First-principles data

r²SCAN run on orthorhombic Te₂SeO₇ in Pmn2₁ finished: magnetic moment per atom = 0.0 μB/atom
HSE06, on the structure from r2SCAN+U, of the electrons alone, at long wavelengths run on Ti2V3O10 in Pmn21 finished: refractive index = 2.590, birefringence Δn = 0.069
LDA run on tetragonal Ir₂ZnAl in I4/mmm finished: computed energy band gap = 0.0 eV
PET-OMat-S (machine-learned potential) run on orthorhombic Ni₃Fe₄Cu in Cmmm finished: volume per atom = 11 Å3/atom
r²SCAN run on orthorhombic MnCo₂Zn₃ in Cmmm finished: DOS within ~0.2 eV of E_F = 0.485 states/eV per atom, spin polarisation in the vicinity of the Fermi level = -50.30 %, maximum local spin moment = 3.449 μ_B
r²SCAN run on orthorhombic ScNiCu in Cmcm finished: Im ε_inter at ħω = 3 eV = 11, Im ε_inter at ħω = 5 eV = 8.6
r2SCAN+rVV10 run on LaSn2Se4 in Cmcm finished: volume per atom = 27 Å3/atom
r2SCAN+rVV10 run on orthorhombic Pb₂Cu₃O₂(NO₃)₂(SeO₃)₂ in Cmc2₁ finished: C11 = 76.3 GPa, C12 = 50.4 GPa, C13 = 26.6 GPa, C22 = 99.5 GPa, C23 = 31.1 GPa, C33 = 57.0 GPa
HSE06 + SOC run on monoclinic Sc₂Se₃ in C2/m, p-type carriers finished: Seebeck coefficient S at T = 600 K and doping concentration 1e+18 cm⁻³ = 533 uV/K, Seebeck coefficient S at T = 600 K and doping concentration 1e+19 cm⁻³ = 337 uV/K, Seebeck coefficient S at T = 600 K and doping concentration 1e+20 cm⁻³ = 156 uV/K, Seebeck coefficient S at T = 600 K and doping concentration 1e+21 cm⁻³ = 52 uV/K
r2SCAN+rVV10 run on C7H7ClN2 in Cc finished: energy above hull (E_hull) = 229 meV/atom, atomization energy per atom = 4.88 eV/atom, D_calc = 1.51 g/cm3
r2SCAN+rVV10 with HSE06 band edges run on VNi₃ (101)/Cu₂HgSiSe₄ (110) contact (remark: this method failed a lab check: a barrier's change between two metals on one substrate) finished: n-SBH = 0.13 eV, p-SBH = 0.91 eV
HSE06 run on SrPt(BO3)2 in R-3 finished: computed energy band gap = 4.0 eV
r²SCAN run on orthorhombic InAl₂N₃ in Cmc2₁ finished: heat of formation = -1.2 eV/atom
HSE06 run on non-crystalline Se₀.₄₃As₀.₃Si₀.₁₆Sb₀.₁₁ (remark: a learned potential made the glass) finished: computed bandgap without tail states = 2.15 eV
r²SCAN run on monoclinic Ti₂Ta₂Ge₃Si₅ in C2, neutral vacant Si site (Va_Si) (next to 1 Ge, 4 Si, 3 Ta and 2 Ti), 24-atom supercell, referenced to the pure elements finished: formation energy E_f = 1.9 eV
r²SCAN run on monoclinic Ag₂Cr₂GeS₆ in C2/m finished: volume per atom = 21 Å3/atom
r2SCAN+U run on monoclinic Ba₃CrTi₂O₉ in C2/m finished: ⟨μ_spin(Cr)⟩ including induced moments = 2 μ_B
r2SCAN+rVV10 with HSE06 band edges run on F-43m GaP(111)B on R-3m Sb2Te3(0001), fit 2 finished: valence band offset of GaP with respect to Sb₂Te₃ = 0.258 eV, conduction band offset of GaP with respect to Sb₂Te₃ = 2.26 eV
r²SCAN run on Y2NiSi in P21/m finished: C44 = 51.6 GPa, C55 = 33.8 GPa, C66 = 63.2 GPa, C15 = -2.1 GPa, C25 = -4.8 GPa, C35 = -5.2 GPa
PET-OMat-S (machine-learned potential) run on Cr2Pt3Cu in P4/mmm finished: heat of formation = -0.2 eV/atom
r²SCAN run on monoclinic Y₂La₂ON₃ in Pm finished: heat of formation = -2.1 eV/atom
r2SCAN+rVV10 run on non-crystalline Zn₀.₄₂In₀.₃Mg₀.₂₈O₁.₁₅ (remark: a learned potential made the glass) finished: material density = 5.404 g/cm3, elastic modulus = 103.780 GPa, average cation coordination number = 4.670, mean bond distance = 2.051 angstrom, formation energy relative to the pure elements = -1.944 eV/atom
HSE12 run on monoclinic BaHfWN₄ in P2₁/m, (110)-oriented surface, 7.9 Å thick finished: computed direct band gap = 3.248 eV
r2SCAN+rVV10 run on monoclinic YAlSe₃ in Pm, T/K = 600 finished: median mean free path (MFP) of heat-conducting phonons = 4.4 nm, median group velocity of heat-carrying phonons = 1.6 km/s, τ_median of heat-conducting phonons = 2.8 ps
r2SCAN+rVV10 run on triclinic Bi₂₄NbSb₇S₄₈ in P1 (remark: the magnetic order is undecided) finished: magnetic moment per atom = 0.0 μB/atom
r²SCAN run on hexagonal SrTiSn₃ in P6₃/mmc finished: absolute value of the spin moment μ_S at the Ti site (SOC included) = 0.18 μ_B
r2SCAN+rVV10 with HSE06 band edges run on Pnma MgB4(101) on F-43m InAs(110), fit 2 finished: valence band offset of MgB₄ with respect to InAs = 0.811 eV, conduction band offset of MgB₄ with respect to InAs = 1.19 eV
r²SCAN run on tetragonal AgCd₂GaS₄ in I-42m finished: length of lattice vector a = 5.828 angstrom, lattice parameter c = 11.04 angstrom, D_calc = 4.701 g/cm3, average distance from each atom to its closest neighbor = 2.385 angstrom, mean interatomic distance between sulfur and its 4 nearest neighbouring atoms = 2.485 angstrom; vs measured: AgCd2GaS4 (orthorhombic, Pmn21): density = 4.726 g/cm³ (X-ray density)
r2SCAN+rVV10 run on PtSi (100)/hexagonal GaN (10-10) interface (remark: this method failed a lab check: work of separation) finished: work of separation = 2.23 J m⁻²
r2SCAN+rVV10 run on orthorhombic K₂MoOCl₅ in Pnma, (100)-oriented surface, a half layer of Cl termination above Cl finished: displacement of surface chlorine atoms away from the middle of the slab = -0.16 angstrom
r²SCAN run on KCoO2 in P4/nmm finished: D_calc = 3.81 g/cm3, ΔE vs. competing phases = 12 meV/atom, atomization energy per atom = 4.26 eV/atom; vs measured: density = 3.65 g/cm³ (tetragonal, powder, directly measured, not X-ray density)
r2SCAN with hybrid band edges run on a-Sc₀.₇Al₀.₃O₁.₅/SiGe₃ heterojunction (remark: a learned potential made the glass; this method failed its lab check) finished: conduction band offset of Sc₀.₇Al₀.₃O₁.₅ with respect to SiGe₃ = 2.578 eV, valence band offset of SiGe₃ with respect to Sc₀.₇Al₀.₃O₁.₅ = 2.902 eV